PdSi in P4/nmm was studied in PET-OMAD-S (machine-learned potential), where its volume of the unit cell (Z = 2) equals 55.91 Å³. HfSnO3 in R3m was studied in r²SCAN+rVV10, where its volume of the unit cell (hexagonal axes) equals 213.2 Å³, its number of atoms in the cell equals 15 and its volume per atom equals 14.21 Å³. Ho2OSeF2 in P63/m was studied in r2SCAN, where its volume of the unit cell (36 atoms) equals 559.4 Å³. GaS in R-3m was studied in r²SCAN+D3(BJ), where its volume of the unit cell (hexagonal axes) equals 258.2 Å³ and its number of formula units Z equals 6.